Simulation summary

- CrPt2CoO4 [P-1]: PET-OMat-S (machine-learned potential) cell volume V 88.72 Å³, number of atoms in the cell 8, volume per atom 11.09 Å³
- Sr2CaIn4O9 [R32, #155]: SevenNet-0+D3(BJ) (machine-learned potential) cell volume V (hexagonal axes, Z = 3) 702.6 Å³
- Ga3Al2N3P2 [R3m, #160]: DFT-r2SCAN cell volume V (hexagonal axes) 431.3 Å³, number of atoms in the cell 30
- Co2RhNi3Mg6 [Immm, #71]: DFT-HSE06 cell volume V 328.5 Å³, number of formula units Z 2
- Na2Li9CuV12O36 [C2]: DFT-r2SCAN cell volume V 1499 Å³, number of atoms in the cell 120, volume per atom 12.49 Å³
- Si [P43212]: GFN1-xTB (tight binding) cell volume V 242.6 Å³, number of atoms in the cell 12
- HfTi2GeO8 [Imm2, #44]: PET-OMat-S+D3(BJ) (machine-learned potential) cell volume V 259.4 Å³, number of formula units Z 2
- ordered Ta0.5Nb0.5Pd6Zn [I4/mmm, #139]: HISS cell volume V 475.3 Å³, number of atoms in the cell 32